Compound; Symmetry; Functional; Remark; net magnetisation per formula unit [μ_B]
Sc3OsO; Cmcm; r2SCAN; -; 0.00
Cs2NaBF6; Fm-3m; r2SCAN; -; 0.00
CuPbF6; P-1; HSEsol; -; 1.00
CrPt2Cd; P4/mmm; PBEsol; -; 0.00
Y2FeAu; P4/mmm; r2SCAN; "doubtful; other calculations of this phase find no net moment"; 1.96
Pt2Au2IrO5; Pm; r2SCAN; the magnetic order is undecided; 0.14
Co2MnNi3O8; R-3m; PBE+U; -; 0.99
CrMg3; I4/mmm; HSE06; another spin order may be lower; 4.50
RbBaNi2H6; Fm-3m; r2SCAN; -; 0.00
Ti2AsF; P4bm; r2SCAN+rVV10; the magnetic order is undecided; 0.49
TlSc3N2; P63/mmc; r2SCAN; -; 0.00
MnCoRhAs; F-43m; r2SCAN; -; 6.0
K2PdS2; Immm; r2SCAN+rVV10; -; 0.00
MnFeCo3Ni3; P-4m2; LDA; another spin order may be lower; 10.79
RuCr2Pd; P4/mmm; PBE; -; 0.00
NiAs-type PtBi; -; r2SCAN+rVV10; -; 0.00
Fe3Co5; I4/mmm; PBEsol; another spin order may be lower; 15.39
HfVMnSi2; C2/m; HSE06; another spin order may be lower; 3.72
La3FeC3; Cmcm; HSE06; other calculations of this phase find no net moment; 1.81
Be2AlNbN4; I-4; r2SCAN; -; 0.00
Mo3RhPt2; Pmma; PBEsol; -; 0.00
BiSiTe3; P-31m; optB86b-vdW; -; 0.00
Fe3Pt6MnNi2; C2/m; LDA; not the ground state; 16.60
Pd7Ni; Fm-3m; r2SCAN; -; 3.99
Co3InN; Pm-3m; PBEsol; -; 2.52
columbite-type NiV2O6; Pbcn; r2SCAN+U; the magnetic order is undecided; 2.00
Nb3S2; I4/mmm; rev-vdW-DF2; -; 0.00
NiIr3; I4/mmm; r2SCAN+rVV10; -; 1.23
CsRbPoF6; F-43m; r2SCAN; -; 0.00
CeB2; P6/mmm; r2SCAN; -; 0.00
Ta2NiS4; P-3m1; r2SCAN+rVV10; -; 0.00
Ba2AsF; R-3m; r2SCAN+rVV10; -; 0.00